Pnma Ni2Si(100) on Pnna GeAsSe(001) was studied in r²SCAN+rVV10 with HSE06 band edges (remark: this method failed a lab check: a barrier's change between two metals on one substrate), where its electron barrier height equals 0.73 eV and its hole barrier height equals 1.55 eV.
Within r²SCAN+rVV10 with HSE06 band edges, a cubic SrTl(100) contact on wurtz-stannite Cu₂MgSiSe₄(010) (remark: this method failed a lab check: a barrier's change between two metals on one substrate) is found to have an electron barrier height of 0.56 eV and a hole barrier height of 1.55 eV.
Within r²SCAN with HSE06 band edges, Bi on AlGaN2(0001) (remark: this method failed its lab check) is found to have an electron barrier height of 1.45 eV and a hole barrier height of 2.74 eV.
a tetragonal NbPd₃(001) contact on L-Mg₂NF(001) was studied in r²SCAN+rVV10 with HSE06 band edges (remark: this method failed a lab check: a barrier's change between two metals on one substrate), where its electron barrier height equals 0.98 eV and its hole barrier height equals 2.69 eV.
K(110) on Na2O(110) (antifluorite structure) was studied in r²SCAN+rVV10 with HSE06 band edges, where its electron barrier height equals 0.47 eV.
the As(0001)/1L InSe contact was studied in r²SCAN+rVV10 with HSE06 band edges (remark: this method failed a lab check: a barrier's change between two contacts, against spectra), where its electron barrier height equals 0.562 eV and its hole barrier height equals 1.85 eV.
Within r²SCAN+rVV10 with HSE06 band edges, I4/mmm MoSi2(001) on P42/nmc HfO2(001) (remark: this method failed a lab check: a barrier's change between two metals on one substrate) is found to have an electron barrier height of 1.44 eV and a hole barrier height of 4.86 eV.
Within r²SCAN+rVV10 with HSE06 band edges, a tetragonal ZrSiSe(001) contact on tetragonal CdSnAs₂(110) (remark: this method failed a lab check: a barrier's change between two metals on one substrate) is found to have an electron barrier height of -0.09 eV and a hole barrier height of 0.28 eV.
a tetragonal Sr₂Nb₅O₉(001) contact on orthorhombic AlTaO₄(010) was studied in r²SCAN+rVV10 with HSE06 band edges (remark: this method failed a lab check: a barrier's change between two metals on one substrate), where its electron barrier height equals 0.253 eV and its hole barrier height equals 4.73 eV.
Within r²SCAN with HSE06 band edges, the interface between Lu and SiGe(110) is found to have an electron barrier height of 0.479 eV and a hole barrier height of 0.555 eV.
a trigonal IrGe₄(0001) contact on rhombohedral CrCl₃(0001) was studied in r²SCAN+rVV10 with HSE06 band edges (remark: this method failed a lab check: a barrier's change between two metals on one substrate), where its electron barrier height equals 0.65 eV and its hole barrier height equals 3.26 eV.
Within r²SCAN+rVV10 with HSE06 band edges, a cubic Nb₃Pt(111) contact on monoclinic AlNbO₄(001) (remark: this method failed a lab check: a barrier's change between two metals on one substrate) is found to have an electron barrier height of 0.354 eV and a hole barrier height of 4.76 eV.
Pt in place of Ti at the interface of Ti3SiC2(0001) on 4H-SiC(0001) (3.05×10¹⁴ per cm²) was studied in r2SCAN (remark: the cell has a built-in field; an idealized interface; this method failed its lab check on Si and Ge), where its electron Schottky barrier height equals 0.59 eV and its hole barrier height equals 2.01 eV.
a hexagonal Co(0001) contact on cubic Mg₂Sn(111) was studied in r²SCAN+rVV10 with HSE06 band edges (remark: this method failed a lab check: a barrier's change between two metals on one substrate), where its electron barrier height equals -0.18 eV and its hole barrier height equals 0.22 eV.
Within HSE06, CoSi₂(110) contact to Si(110) with antimony substituted for silicon at the interface (1.59×10¹⁴ per cm²) (remark: an idealized interface; the same calculation in r2SCAN failed its lab check) is found to have an electron Schottky barrier height of 0.29 eV and a hole barrier height of 0.86 eV.
Ni(001)/TiO2-terminated cubic perovskite-type SrTiO₃(001) was studied in r²SCAN+rVV10 with HSE06 band edges, where its electron barrier height equals 0.35 eV.
the interface between Dy and GaP(110) was studied in r²SCAN with HSE06 band edges (remark: this method failed a lab check: a barrier's change between two contacts on one III–V crystal; this method failed a lab check: a barrier's change between two nitrides or other such compounds on Si or Ge; 4f levels left out), where its electron barrier height equals 1.29 eV and its hole barrier height equals 0.95 eV.
Within r²SCAN with HSE06 band edges, the interface between Ti₂In₅ and diamond(100) (remark: this method failed its lab check) is found to have an electron barrier height of 3.61 eV and a hole barrier height of 1.69 eV.
a cubic SrMg(100) contact on rhombohedral NaScO₂(101̄4) was studied in r²SCAN+rVV10 with HSE06 band edges (remark: this method failed a lab check: a barrier's change between two metals on one substrate), where its electron barrier height equals 1.26 eV and its hole barrier height equals 4.53 eV.
Within r²SCAN+rVV10 with HSE06 band edges, a hexagonal NbSe₂(0001) contact on cubic BaSnO₃(100) (remark: this method failed a lab check: a barrier's change between two metals on one substrate) is found to have an electron barrier height of 1.57 eV and a hole barrier height of 1.02 eV.
Within r²SCAN with HSE06 band edges, the interface between ZrGe and Ge(110) is found to have an electron barrier height of 0.638 eV and a hole barrier height of 0.0147 eV.
the interface between Sc₂Pt and InAlAs₂(001) was studied in r²SCAN with HSE06 band edges (remark: this method failed its lab check), where its electron barrier height equals 0.32 eV and its hole barrier height equals 1.04 eV.
the TiS₂/1L GaSe contact was studied in r²SCAN+rVV10 with HSE06 band edges (remark: this method failed a lab check: a barrier's change between two contacts, against spectra), where its electron barrier height equals 2.39 eV and its hole barrier height equals 0.601 eV.
a trigonal Sc₂C(011̄1) contact on tetragonal SnO₂(100) was studied in r²SCAN+rVV10 with HSE06 band edges (remark: this method failed a lab check: a barrier's change between two metals on one substrate), where its electron barrier height equals -0.76 eV and its hole barrier height equals 3.61 eV.